Calculated properties

1. orthorhombic SrNbO₃: r²SCAN Sr-projected mean phonon frequency 110 cm^-1, Nb-projected mean phonon frequency 253 cm^-1, O-projected mean phonon frequency 399 cm^-1